DFT results

compound & symmetry & functional & result \\
\hline
Eu3NbO7 & P-1, triclinic & DFT (r2SCAN) & electron mass (at 6° from c) 33 m_e; electron mass (at 20° from [1−10]) 42 m_e \\
LiIrF5 & C2/c & DFT (r2SCAN) & electron mass (along [101]) 14 m_e; electron mass (along b) 24 m_e \\
Rb3LaNp2O9 & P-3m1, trigonal & DFT (r2SCAN) & electron mass (in the ab plane) 4.5 m_e; electron mass (along c) 25 m_e \\
Cu2O3 & Fdd2, orthorhombic & DFT (r2SCAN) & electron mass (along c) 1.0 m_e; electron mass (along a) 1.1 m_e; electron mass (along b) 2.4 m_e \\
CsTlSiSe3 & P-1, triclinic & r2SCAN+rVV10 & electron mass (at 9° from [1−10]) 0.73 m_e; electron mass (at 21° from [110]) 1.1 m_e; electron mass (at 13° from c) 1.6 m_e \\
K2FeCr2O8·2H2O & P-1, triclinic & r2SCAN+U & electron mass (at 5° from a) 5.0 m_e; electron mass (at 4° from c) 8.7 m_e; electron mass (at 4° from the normal to the ac plane) 18 m_e \\
CaPb2SnBr8 & P2/m & r2SCAN+rVV10 & electron mass (along b) 0.42 m_e; electron mass (at 10° from c) 0.93 m_e; electron mass (at 10° from the normal to the bc plane) 2.7 m_e \\
MgZn2N2 & P-3m1, trigonal & DFT (r2SCAN) & electron mass (in the ab plane) 0.12 m_e; electron mass (along c) 0.11 m_e \\
CsPbDyI6 & P312, trigonal & r2SCAN+rVV10 & electron mass (in the ab plane) 2.2 m_e; electron mass (along c) 18 m_e \\
NaLi2LaAs2 & P-3m1 & DFT (r2SCAN) & electron mass (in the ab plane) 0.44 m_e; electron mass (along c) 0.91 m_e \\
Ba2OI2 & Ibam, orthorhombic & r2SCAN+rVV10 & electron mass (along c) 0.42 m_e; electron mass (along b) 0.49 m_e; electron mass (along a) 0.80 m_e \\
Cs2VF6 & Immm, orthorhombic & r2SCAN+U & electron mass (along a) 45 m_e \\
RbLiPtCl6 & P312, trigonal & r2SCAN+rVV10 & electron mass (in the ab plane) 8.8 m_e; electron mass (along c) 7.3 m_e \\
Sr5ZrTi4O15 & Cmmm, orthorhombic & DFT (r2SCAN) & electron mass (along c) 0.64 m_e; electron mass (along a) 1.2 m_e; electron mass (along b) 1.3 m_e \\
MgSnSi2O6 & C2/c, monoclinic & DFT (r2SCAN) & electron mass (at 15° from c) 0.71 m_e; electron mass (along b) 1.2 m_e; electron mass (at 15° from the normal to the bc plane) 3.0 m_e \\
RbTaF6 & R-3, rhombohedral & DFT (r2SCAN) & electron mass (in the ab plane) 15 m_e; electron mass (along c) 16 m_e \\
C5H5ClCuN3O2 & P2_1/c, monoclinic & r2SCAN+rVV10 & electron mass (along b) 2.1 m_e; electron mass (at 17° from [10−1]) 8.4 m_e; electron mass (at 32° from the normal to the bc plane) 25 m_e \\
Ba2VCl6 & P2_1/c, monoclinic & r2SCAN+U+rVV10 & electron mass (along b) 5.8 m_e; electron mass (along a) 38 m_e \\
CsAgCu2Br4 & I222, orthorhombic & r2SCAN+rVV10 & electron mass (along a) 0.37 m_e; electron mass (along b) 0.55 m_e; electron mass (along c) 0.60 m_e \\
BaBi2Nb2O9 & I4/mmm, tetragonal & DFT (r2SCAN) & electron mass (in the ab plane) 0.31 m_e \\
Ag2HgCl2F2 & C2/m, monoclinic & DFT (r2SCAN) & electron mass (along b) 0.34 m_e; electron mass (at 2° from c) 0.37 m_e; electron mass (at 2° from the normal to the bc plane) 0.40 m_e \\
H2SO4 & P2_1/c, monoclinic & r2SCAN+rVV10 & electron mass (along b) 0.53 m_e; electron mass (at 2° from a) 0.54 m_e; electron mass (at 2° from the normal to the ab plane) 0.60 m_e \\
PbTi(PO4)2 & C2/c, monoclinic & DFT (r2SCAN) & electron mass (along b) 1.8 m_e; electron mass (at 5° from the normal to the bc plane) 7.4 m_e \\
BaZnBe2F8 & C2/m, monoclinic & DFT (r2SCAN) & electron mass (at 20° from [101]) 0.58 m_e; electron mass (along b) 0.59 m_e; electron mass (at 20° from c) 0.65 m_e \\